Calculated properties

| Crystal | Space group | Theory | Result |
|---|---|---|---|
| cubic Mg3Co4Si4 | I-43m | r2SCAN | cell volume V (Z = 2) 320.3 Å³; volume per atom 14.56 Å³ |
| hexagonal Y2TlAs | P63/mmc | BEEF-vdW | cell volume V 225.6 Å³; number of atoms in the cell 8; volume per atom 28.20 Å³ |
| wurtzstannite copper zinc tin sulfide | - | r2SCAN+rVV10 | cell volume V 313.1 Å³; number of atoms in the cell 16 |
| rhombohedral TiNbCSi | R3m | PET-MAD-S 1.6 (machine-learned potential) | cell volume V (hexagonal axes, Z = 3) 161.6 Å³ |
| cubic NaSrHgBi | F-43m | PBEsol | cell volume V 472.5 Å³; number of formula units Z 4 |
| monoclinic Al3GaSiO8 | Cm | MACE-MPA-0 (machine-learned potential) | cell volume V 263.3 Å³; number of atoms in the cell 26 |
| trigonal Pd7Cu2 | P-31m | r2SCAN | cell volume V 128.2 Å³; number of formula units Z 1 |
| Zn2SnSiSb4 | I-4 | HSE06 | cell volume V 473.8 Å³; number of atoms in the cell 16; volume per atom 29.61 Å³ |
| triclinic Li7NbO6 | P1 | r2SCAN | cell volume V (14 atoms) 124.7 Å³; volume per atom 8.910 Å³ |
| TaW2 | Fmmm | rev-vdW-DF2 | cell volume V (Z = 4) 197.7 Å³ |
| CsAs2S3 | Pmmn | r2SCAN | cell volume V (Z = 4) 792.7 Å³; volume per atom 33.03 Å³ |
| Tl2BeGeTe4 | I-42m | r2SCAN+rVV10 | cell volume V 471.8 Å³; number of atoms in the cell 16 |
| tetragonal FeCo3Ni12 | P4/mmm | PBEsol | cell volume V (Z = 1) 166.9 Å³ |
| monoclinic Cd4SSe2Te | Cm | BLYP | cell volume V 515.7 Å³; number of formula units Z 2; volume per atom 32.23 Å³ |
| tetragonal Sc2NiAg | P4/mmm | HSE12s | cell volume V (Z = 1) 71.86 Å³ |
| W3Nb | P2/m | PBE | cell volume V 65.93 Å³; number of formula units Z 1 |